DFT results

compound  space group  case  theory  isochoric heat capacity [MJ/(m³ K)]
orthorhombic SnO(SeO₃)  Ima2, no. 46  absolute temperature 300 K  r2SCAN meta-GGA  2.15
Cs2B12H12  Fm-3  at 300 K  r2SCAN meta-GGA  1.16
monoclinic VSbO₅  C2/c, no. 15  absolute temperature 600 K  r2SCAN meta-GGA  2.59
triclinic Nd₂Cu(SO₄)₂(TeO₃)₂  P-1, no. 2  absolute temperature 600 K  r2SCAN meta-GGA  2.61